Simulation summary

Task: estimate the DFT-r2SCAN result for InCdRh (Fddd).
Answer: volume of the conventional unit cell 961.0 Å³ and number of atoms in the cell 48

Task: estimate the DFT-PBEsol result for Hg6BeMgS8 (F-43m).
Answer: volume of the conventional unit cell (Z = 4) 1497 Å³

Task: estimate the MACE-MPA-0 (machine-learned potential) result for Sn2Ni3Au3 (P-6m2).
Answer: unit cell volume (Z = 1) 132.7 Å³

Task: estimate the vdW-DF2 result for zircon-type YAsO4 (I41/amd).
Answer: unit cell volume 337.0 Å³ and number of formula units Z 4

Q: What does DFT-HSE06 give for AgCd2GaO4 (I-42m)?
A: The unit-cell volume (Z = 2) is 239.4 Å³.

Q: What does rVV10 give for Sb4Te2S (R-3m)?
A: The volume of the conventional unit cell (hexagonal axes) is 664.7 Å³, the number of formula units Z is 3 and the volume per atom is 31.65 Å³.

Q: What does MS-B86bl give for Pt2B (Pnnm)?
A: The cell volume (Z = 2) is 77.38 Å³.

Task: estimate the DFT-r2SCAN result for RaBaPd2P2 (P21).
Answer: volume of the unit cell (Z = 2) 294.7 Å³ and volume per atom 24.56 Å³